DFT results

According to DFT (r2SCAN), Y2ScRh4Ge3 in P-4m2 has an energy above hull of 49 meV/atom, a cohesive energy of 5.54 eV/atom, a states at Fermi level of 0.50 per eV per atom, an unenhanced Sommerfeld coefficient of 11.8 mJ/(mol K²) and a density of 7.83 g/cm³.